Computed values

We ran r²SCAN on rhombohedral Sc8C3O3N in R-3m, rhombohedral and found that its unscreened plasma energy of free electrons is 2.76 eV, its least unscreened plasma energy over polarisations is 2.59 eV, its lowest plasmon is 11.60 eV, its sunlight absorbed by an opaque piece is 67 %, its daylight through a 10 nm film is 49 % and its width of hyperbolic range is 0.00 eV.
We ran r²SCAN on cubic RhNi8Te8 in Fm-3m, cubic and found that its unscreened plasma energy of free electrons is 2.96 eV, its lowest plasmon is 16.56 eV, its plasmonic quality −ε1/ε2 at 633 nm is 0.24, its sunlight absorbed by an opaque piece is 43 %, its daylight through a 10 nm film is 31 % and its mean interband ε2 from 800 to 2500 nm is 28.
When hexagonal TaSc2B6 in P6/mmm, hexagonal is calculated with r²SCAN, the unscreened plasma energy of free electrons is 5.08 eV, the lowest plasmon is 21.42 eV, the sunlight absorbed by an opaque piece is 50 %, the daylight through a 10 nm film is 25 %, the width of hyperbolic range is 0.00 eV and the mean interband ε2 from 800 to 2500 nm is 8.7.